According to PBEsol, In2AlAs3 in P3m1, #156 has a unit cell volume (6 atoms) of 157.6 Å³ and a volume per atom of 26.27 Å³. At the MACE-MPA-0 (machine-learned potential) level, Ti3Co2In3 in P-62m, #189 shows a unit-cell volume (8 atoms) of 132.9 Å³ and a volume per atom of 16.62 Å³. According to PBEsol, NaSi3Ge3 in Cmc21 has a conventional cell volume of 565.0 Å³ and a number of formula units Z of 4. At the PBE level, HfZrCrN3 in I4mm, #107 shows a volume of the unit cell of 134.9 Å³, a number of formula units Z of 2 and a volume per atom of 11.24 Å³. At the PBEsol level, rocksalt sodium hydride shows a unit-cell volume (8 atoms) of 110.0 Å³. According to PET-OMAD-S (machine-learned potential), cadmium germanium nitride in P3m1, #156 has a unit cell volume (4 atoms) of 53.49 Å³. At the rev-vdW-DF2 level, ScNbSe4 in P2/m, #10 shows a unit cell volume of 141.8 Å³ and a number of atoms in the cell of 6. At the PBEsol level, Zr5NbFe3Zn3 in Cmm2, #35 shows a cell volume V (24 atoms) of 392.3 Å³. At the r2SCAN level, FrTlPb in Cm, #8 shows a unit-cell volume of 556.1 Å³ and a number of atoms in the cell of 12. According to r2SCAN, ScZr2Fe4Ge4 in Immm, #71 has a cell volume of 346.7 Å³, a number of atoms in the cell of 22 and a volume per atom of 15.76 Å³. According to SCAN+rVV10, Hg3InGa2Te3I3 in P31m, #157 has a unit cell volume of 410.5 Å³ and a number of atoms in the cell of 12. At the MACE-MPA-0 (machine-learned potential) level, HfSnO4 in Cmmm, #65 shows a volume of the conventional unit cell of 152.3 Å³ and a number of atoms in the cell of 12. At the r2SCAN level, NaCaSb in F-43m, #216 shows a unit cell volume (Z = 4) of 398.9 Å³ and a volume per atom of 33.24 Å³. At the PBE level, Au2InGa2 in P6_3/mmc, #194 shows a volume of the unit cell (10 atoms) of 210.8 Å³ and a volume per atom of 21.08 Å³. According to PET-OMat-S (machine-learned potential), Ta3W2Mo3 in Immm, #71 has a unit cell volume of 266.8 Å³ and a number of atoms in the cell of 16. According to PBEsol, V4CN in P-3m1, #164 has a cell volume V (6 atoms) of 62.52 Å³ and a volume per atom of 10.42 Å³.